Formula	Space group	Method	Result
Pd2CuAl	P4/mmm	r²SCAN	unit-cell volume (Z = 1) 54.36 Å³
Li2CoFeO4	No. 15	r2SCAN+U	unit-cell volume 288.0 Å³; number of atoms in the cell 32